{"compound": "HfC/InGaAs2(110) contact", "method": "r²SCAN", "interfacial energy per unit area (γ_int) [J m-2]": 0.66}
{"compound": "TiTaRe2", "space_group": "Fm-3m", "method": "r²SCAN", "bulk modulus B0 [GPa]": 272}
{"compound": "C10H8O3", "space_group": "P-1", "method": "HSE06", "theoretical E_gap [eV]": 3.75}
{"compound": "MgAl2Ge2", "space_group": "P-3m1", "method": "r²SCAN", "second-highest principal plasma energy divided by the highest": 0.89, "solar-weighted absorptance of a planar surface [%]": 52, "visible light transmittance of a film 10 nm thick [%]": 16, "−Re(ε)/Im(ε) at a wavelength of 633 nm": 0.00, "reflectance (633 nm) [%]": 48, "633 nm reflectivity contrast between light polarizations [points]": 5}
{"compound": "Y8AsTe3S3", "space_group": "R-3m", "method": "r²SCAN+rVV10", "average net Bader charge per Y atom [e]": 1.54, "average net Bader charge per As atom [e]": -2.01, "average net Bader charge per Te atom [e]": -1.54, "average net Bader charge per S atom [e]": -1.90}
{"compound": "CrNi9Al2", "space_group": "P4/mmm", "method": "r²SCAN", "interband ε2 at 3 eV": 12, "interband ε2 at 5 eV": 5.9}
{"compound": "RbYCuBr5", "space_group": "C2/c", "method": "r²SCAN+rVV10", "mean energy of the filled bromine 4p states measured from the valence band edge [eV]": -3.22}
{"compound": "Tb3CuAl3Ge2", "space_group": "P-62m", "method": "r²SCAN", "DOS at EF [per eV per atom]": 0.38}